Calculated properties

Ga$_{3}$Sn in I4/mmm was studied in r2SCAN meta-GGA, where its states at the Fermi level equals 0.41 per eV per atom. Sc$_{2}$Co$_{3}$Ga$_{5}$ in Ibam was studied in r2SCAN meta-GGA, where its states at the Fermi level equals 0.35 per eV per atom. Within r2SCAN meta-GGA, CaMg$_{14}$Zr in P$\bar{6}$m2 is found to have a states at the Fermi level of 0.53 per eV per atom. Within r2SCAN meta-GGA, Sr$_{2}$Ni$_{4}$SnGe$_{3}$ in P$\bar{4}$m2 is found to have a states at the Fermi level of 0.56 per eV per atom. Within r2SCAN meta-GGA, EuMgRh in P$\bar{6}$2m is found to have a states at the Fermi level of 1.09 per eV per atom. Within r2SCAN meta-GGA, La4NiAg3 in Pmm2 is found to have a states at the Fermi level of 0.89 per eV per atom. Zr$_{2}$Co$_{3}$Sn in P6$_{3}$/mmc was studied in r2SCAN meta-GGA, where its states at the Fermi level equals 0.51 per eV per atom. La$_{3}$In$_{2}$Ga$_{2}$ in C2/m was studied in r2SCAN meta-GGA, where its states at the Fermi level equals 0.64 per eV per atom. Within r2SCAN meta-GGA, La$_{2}$Ir$_{2}$Al in C2/c is found to have a states at the Fermi level of 0.42 per eV per atom. Within r2SCAN meta-GGA, Sr$_{8}$PtAgAu$_{2}$ in P2/m is found to have a states at the Fermi level of 0.51 per eV per atom. Within r2SCAN meta-GGA, TaPt$_{5}$ in Cmmm is found to have a states at the Fermi level of 0.68 per eV per atom. Within r2SCAN meta-GGA, Lu$_{2}$FeAl$_{4}$Ge$_{2}$ in I4/mmm is found to have a states at the Fermi level of 0.37 per eV per atom. Within r2SCAN meta-GGA, CrV$_{4}$Se$_{8}$ in F$\bar{4}$3m is found to have a states at the Fermi level of 0.66 per eV per atom. Ta$_{2}$NbFe$_{3}$ in P4/mmm was studied in r2SCAN meta-GGA, where its states at the Fermi level equals 0.67 per eV per atom. Within r2SCAN meta-GGA, Ta$_{5}$W$_{5}$Mo$_{2}$ in C2/m is found to have a states at the Fermi level of 0.51 per eV per atom. Ba$_{2}$AgTeO$_{6}$ in Fm$\bar{3}$m was studied in r2SCAN meta-GGA, where its states at the Fermi level equals 0.28 per eV per atom. Within r2SCAN meta-GGA, BaAu$_{4}$ in C2/m is found to have a states at the Fermi level of 0.25 per eV per atom. Within r2SCAN meta-GGA, Mn2Co in C2/m is found to have a states at the Fermi level of 0.59 per eV per atom. Within r2SCAN meta-GGA, LuY$_{3}$S$_{4}$ in C2/m is found to have a states at the Fermi level of 0.44 per eV per atom. Y$_{2}$Sc$_{2}$O in P4/mmm was studied in r2SCAN meta-GGA, where its states at the Fermi level equals 1.04 per eV per atom. Within r2SCAN meta-GGA, LaTiAs in P4/nmm is found to have a states at the Fermi level of 0.48 per eV per atom. Within r2SCAN meta-GGA, CaGa$_{3}$Ge in Cm is found to have a states at the Fermi level of 0.23 per eV per atom. Within r2SCAN+rVV10, In$_{4}$SnTe$_{5}$ in I4/mmm is found to have a states at the Fermi level of 0.50 per eV per atom. Ti$_{3}$CuGa$_{2}$ in P4/mmm was studied in r2SCAN meta-GGA, where its states at the Fermi level equals 0.49 per eV per atom. Mg6NiPt5 in Cmmm was studied in r2SCAN meta-GGA, where its states at the Fermi level equals 0.21 per eV per atom. Within r2SCAN+rVV10, La$_{2}$AsTe in P4/mmm is found to have a states at the Fermi level of 0.38 per eV per atom. La3Ru8B6 in Fmmm was studied in r2SCAN meta-GGA, where its states at the Fermi level equals 0.70 per eV per atom. Within r2SCAN meta-GGA, Sc$_{6}$CP$_{3}$ in P2$_{1}$/c is found to have a states at the Fermi level of 0.63 per eV per atom. ScZrAs2 in I41/amd was studied in r2SCAN meta-GGA, where its states at the Fermi level equals 0.40 per eV per atom. Within r2SCAN meta-GGA, Hf$_{2}$ZrPdCu$_{2}$Al$_{3}$ in Amm2 is found to have a states at the Fermi level of 0.39 per eV per atom. Within r2SCAN meta-GGA, Sr$_{4}$RhTi$_{3}$O$_{12}$ in C2/m is found to have a states at the Fermi level of 0.27 per eV per atom. Within r2SCAN+U+rVV10, NiPt2F11 in Ibam is found to have a states at the Fermi level of 0.64 per eV per atom.